First-principles data

Compound  Space group  System  Method  Result
NaNbSiO5  Pna21, #33  -  r2SCAN  density 3.30 g/cm³; energy above competing phases 49 meV/atom; cohesive energy 6.11 eV/atom
Mg8Zn2In  Immm, #71  -  r2SCAN  resistivity times mean free path along worst axis 15.8 ×10⁻¹⁶ Ω m²
rock-salt scandium arsenide  -  (001) surface plane, 16.2 Å slab  SOGGA  density of states within about 0.2 eV of the Fermi level 0.144 states/eV per atom
Y2Rh2Ga  C2/c  -  r2SCAN  plasma frequency 2.42 eV; rms Fermi velocity 3.24 ×10⁵ m/s; resistivity times mean free path 29.7 ×10⁻¹⁶ Ω m²; lowest plasma frequency 1.71 eV; highest plasma frequency 3.03 eV; resistivity times mean free path along best axis 20.0 ×10⁻¹⁶ Ω m²
Rb3Li2ZnF9  P-3m1, #164  -  r2SCAN  interband ε2 (3 eV) 2.1; interband ε2 (5 eV) 0.00
Sc2ZrGa2  P4/mbm, #127  -  r2SCAN  shear modulus 53.9 GPa; Young's modulus 135 GPa; Poisson ratio 0.25; density 5.27 g/cm³; hydrostatic bulk modulus 87.2 GPa; universal anisotropy index 0.79
BaCoPuO6  P-31c, #163  -  r²SCAN+U shifted to the HSE06 gap  refractive index at 589 nm (across c) 2.48; refractive index at 589 nm (along c) 2.22
TiGa7  Fm-3m, #225  ε_biax = +1% in the (001) plane, all other strains zero  HSE06  density of states within about 0.2 eV of the Fermi level 0.498 states/eV per atom; energy relative to the unstrained cell 1.744 meV/atom; mean in-plane stress, positive in tension 1.565 GPa
RuBO3  R-3c, #167  temperature: 300  Boltzmann equation in r²SCAN  mean width of the phonons, as a share of their frequency, at 300 K by the Boltzmann equation in r2SCAN 0.55 %; share of the lattice thermal conductivity that is tunnelling between modes at 300 K by the Boltzmann equation in r2SCAN 0.59 %
Y5HgSe4  I4/m, #87  -  r²SCAN+rVV10  unscreened plasma energy of free electrons 2.64 eV; least unscreened plasma energy over polarisations 2.53 eV; lowest plasmon 15.12 eV; plasmonic quality −ε1/ε2 at 633 nm 0.17; sunlight absorbed by an opaque piece 52 %; daylight through a 10 nm film 44 %
PuGa6  P4/nbm, #125  -  r2SCAN  electrons per atom (filled shells, Pu 6d) 2.4; band centre from the Fermi level (filled shells, Pu 6d) -3.20 eV; electrons per atom (filled shells, Pu 5f) 5.5; band centre from the Fermi level (filled shells, Pu 5f) -0.69 eV; electrons per atom (filled shells, Ga 4s) 1.0; band centre from the Fermi level (filled shells, Ga 4s) -6.44 eV
NbMoAs4  P2/m, #10  periodic 1/1 multilayer  MACE-MPA-0 (machine-learned potential)  shear modulus (Hill average) 84.40 GPa; Young's modulus (Hill average) 213.8 GPa; Poisson's ratio (Hill average) 0.267; longitudinal speed of sound in a polycrystal 5.867 km/s; transverse speed of sound in a polycrystal 3.310 km/s; elastic Debye temperature 421.8 K
half-Heusler ScNiSb  F-43m, #216  -  r²SCAN+rVV10  net magnetic moment 0.00 μB/atom
Mg2TeSe  R-3m, #166  -  r2SCAN  electron density of states mass 0.58 m_e; effective density of conduction states at 300 K 1.1e+19 per cm³; distance to the next conduction band 2.26 eV; hole mass 0.64 m_e; hole density of states mass 1.8 m_e; effective density of valence states at 300 K 6.2e+19 per cm³
Ru2CoNiSi4  Cmmm  -  SevenNet-0 (machine-learned potential)  bulk modulus 179 GPa
Ti4IrAg  P4/mmm, #123  at a pressure of 2 GPa  PBEsol  lowest optical phonon at the zone centre (negative if imaginary) 89.08 cm⁻¹